hexagonal perovskite rubidium magnesium hydride, conduction electrons by r2SCAN+SOC -> Seebeck coefficient at 600 K (doping 1e+18 per cm³) -468 μV/K, Seebeck coefficient at 600 K (doping 1e+19 per cm³) -273 μV/K, Seebeck coefficient at 600 K (doping 1e+20 per cm³) -105 μV/K
tetragonal Co₃Ni₂ [P4/mmm, tetragonal] by r2SCAN -> states at the Fermi level per eV per atom of its element (Co 3d) 0.66, states at the Fermi level per eV per atom of its element (Ni 3d) 0.48
triclinic Bi₃B₆O₁₄ [P1, triclinic] by r2SCAN -> bulk over shear modulus 1.43, longitudinal sound speed 4.73 km/s, transverse sound speed 2.85 km/s, mean sound speed 3.15 km/s, Debye temperature 426 K, minimum lattice thermal conductivity 1.2 W/(m K)
trigonal CsNaB₂Br₈ [P3̄, trigonal] by r2SCAN+rVV10 -> field gradient Vzz (Cs) 2.43 ×10²¹ V/m², field gradient's asymmetry (Cs) 0.00, quadrupole coupling size (Cs) 0.201 MHz, highest NQR line (Cs) 0.043 MHz, field gradient Vzz (Na) -0.059 ×10²¹ V/m², field gradient's asymmetry (Na) 0.00
tetragonal Fe₂CoRh [P4/mmm, tetragonal] by r2SCAN -> unscreened plasma energy of free electrons 6.19 eV, least unscreened plasma energy over polarisations 5.90 eV, sunlight absorbed by an opaque piece 40 %, daylight through a 10 nm film 20 %, width of hyperbolic range 0.00 eV, mean interband ε2 from 800 to 2500 nm 18
tetragonal NpSb (neptunium monoantimonide) [P4/mmm, tetragonal] by r2SCAN (remark: doubtful: it relaxed to a cell whose proportions differ from the given one's by over 8%) -> net moment 2.17 μB per atom
Y3TaRu4 [P4/mmm] by r2SCAN -> mean Bader charge (Y) 1.50 e, mean Bader charge (Ta) 1.30 e, mean Bader charge (Ru) -1.45 e
tetragonal Mg₃RhPt₂ [P4/mmm, tetragonal] by r2SCAN -> volume 15.1 Å³ per atom
BiGaSeO6 [P-31c] by r2SCAN -> highest phonon frequency 716 cm-1, mean phonon frequency 376 cm-1, Debye temperature of the mean phonon frequency 721 K, widest phonon gap 28 cm-1, zero point energy 69.9 meV/atom, isochoric specific heat at 298 K 0.367 J/(g K)
Ba2CdS3 [Pnma], +5.4% shear strain between [100] and [001] by r2SCAN -> energy relative to the unstrained cell 6.511 meV/atom, shear stress 1.346 GPa
orthorhombic Co₂(TeO₃)F₂ [Pnma, orthorhombic], at 300 K by r2SCAN+U -> frequency below which heat is carried in 100 nm grains (50%) 67 cm-1, frequency below which heat is carried in 100 nm grains (90%) 203 cm-1
monoclinic ordered ZnTe₀.₅S₀.₅ [Cm, monoclinic] by G₀W₀@r2SCAN (with r2SCAN's spin-orbit coupling added) -> theoretical least direct gap by G0W0 with spin-orbit coupling 2.29 eV, theoretical excess of the least direct gap over the band gap by G0W0 with spin-orbit coupling 0.00 eV
RuRh6Pt [P4/mmm] by r2SCAN -> states at Fermi level with spin-orbit coupling 1.12 per eV per atom, cohesive energy with spin-orbit coupling 5.36 eV/atom
tetragonal Nb₅Fe₄P₄ [I4/m, tetragonal] by r2SCAN -> states at the Fermi level per eV per atom of its element (Nb 4d) 0.49, states at the Fermi level per eV per atom of its element (Fe 3d) 0.80, states at the Fermi level per eV per atom of its element (P 3p) 0.058
monoclinic K₂MnCl₄F₂ [C2/m, monoclinic] by r2SCAN+U -> electron mass (along b) 5.7 m_e, electron mass (along c) 5.7 m_e
KYbS2 [R-3m] by r2SCAN -> band centre from the Fermi level (filled shells, S 3p) -1.67 eV